Zn-doped CuAlS2 (10^15 cm⁻³) grown at 500 °C with an anion share of 1 and a Cu share of 1 by HSE (33% exact exchange) defect energies with mass action → log₁₀ of the charge carried by compensating defects in e per cm³ 14.58, supersaturation Δμ -0.641 eV
silicon containing 10^18.15 boron atoms per cm³ and grown at 1200 °C by our DFT code (r²SCAN) (remark: an upper limit) → log₁₀ of the charge carried by compensating defects in e per cm³ 12
GaP grown at 800 °C (anion share 0.35) with Be at a doping level of 10^17.2 cm⁻³ by HSE (33% exact exchange) defect energies in mass action (remark: an upper limit) → log₁₀ of the charge carried by compensating defects in e per cm³ 12
GaAs grown at 650 °C (anion share 0.1) with Be at a doping level of 10^16.91 cm⁻³ by our DFT code (r²SCAN) (remark: an upper limit) → log₁₀ of the charge carried by compensating defects in e per cm³ 12
Si with 45% Ge, doped with 10^20.22 cm⁻³ Ga, grown at 600 °C by our DFT code (r²SCAN) (remark: an upper limit) → log₁₀ of the charge carried by compensating defects in e per cm³ 12
Cu2O grown at 920 °C (anion share 1) with Li at a doping level of 10^17 cm⁻³ by HSE06 defect energies in mass-action equilibrium → log₁₀ of the charge carried by compensating defects in e per cm³ 14.41
WS2, doped with 10^20.65 cm⁻³ Ta, grown at 1100 °C with anion share 0.8 by HSE06 defect energies with mass action (remark: an upper limit) → log₁₀ of the charge carried by compensating defects in e per cm³ 12
GaAs grown in a hydrogen ambient (10^−2 bar, 930 °C, anion share 0) with Mg at a doping level of 10^16.87 cm⁻³ and given a post-growth anneal at 500 °C by VASP (PBEsol) → log₁₀ of the charge carried by compensating defects in e per cm³ 13.51, supersaturation Δμ -0.805 eV